DFT results

At the SevenNet-0 (machine-learned potential) level, Mg3BeN2O (P4/mmm, No. 123) shows an elastic constant C44 of 38.40 GPa, a Poisson's ratio ν_H in the Hill approximation of 0.297, an isotropic aggregate V_P of 8.619 km s⁻¹, a S-wave velocity of the polycrystalline material of 4.631 km s⁻¹ and a Debye temperature (elastic) of 704.7 K.

According to MACE-MPA-0 (machine-learned potential), TiFe4Al8 (I4/mmm) (at 5 GPa) has an elastic constant C44 of 74.27 GPa, a Poisson's ratio ν_H in the Hill approximation of 0.250, an isotropic aggregate V_P of 7.677 km s⁻¹, a S-wave velocity of the polycrystalline material of 4.432 km s⁻¹ and a Debye temperature (elastic) of 618.0 K.

According to PET-OMat-S (machine-learned potential), LaSc5Rh4 (P4/mmm, No. 123) has an elastic constant C44 of 42.25 GPa, a Poisson's ratio ν_H in the Hill approximation of 0.275, an isotropic aggregate V_P of 4.537 km s⁻¹, a S-wave velocity of the polycrystalline material of 2.529 km s⁻¹ and a Debye temperature (elastic) of 312.1 K.

According to PET-OMat-S (machine-learned potential), BaIn2 (P6/mmm) has an elastic constant C44 of 16.41 GPa, a Poisson's ratio ν_H in the Hill approximation of 0.292, an isotropic aggregate V_P of 2.816 km s⁻¹, a S-wave velocity of the polycrystalline material of 1.527 km s⁻¹ and a Debye temperature (elastic) of 152.6 K.